VNbTaO6 in Cm
functional: r2SCAN
cell volume V: 224.5 Å³
number of atoms in the cell: 18

CoW2 in Fmmm
functional: PBEsol
cell volume V (Z = 4): 164.8 Å³
volume per atom: 13.73 Å³

Ra2TeS in R-3m
functional: r²SCAN+rVV10
cell volume V (hexagonal axes): 491.2 Å³
number of formula units Z: 3

Ga3CuAs2Te2 in P-4m2
functional: LDA
cell volume V (8 atoms): 192.3 Å³

Pt4GeSi3 in Pm
functional: PBE
cell volume V: 126.5 Å³
number of atoms in the cell: 8

In5CuSr in Cmmm
functional: r2SCAN
cell volume V: 2145 Å³
number of formula units Z: 12

In2Sn2AgAu in P-6m2
functional: PET-OMat-S (machine-learned potential)
cell volume V (6 atoms): 145.9 Å³

Ir3CoPr4O14 in R-3m
functional: r²SCAN+U
cell volume V (hexagonal axes, 66 atoms): 859.3 Å³

PtRu2 in C2/m
functional: r2SCAN
cell volume V (12 atoms): 169.8 Å³

Y4Ga3BN8 in Pm
functional: PBE
cell volume V (Z = 1): 238.0 Å³
volume per atom: 14.88 Å³

CuAu-I ordered GaInAs2
functional: LAK
cell volume V: 107.5 Å³
number of formula units Z: 1

ordered Ga0.25Sc0.75N in Pmm2
functional: SevenNet-l3i5 (machine-learned potential)
cell volume V: 104.1 Å³
number of atoms in the cell: 8
volume per atom: 13.01 Å³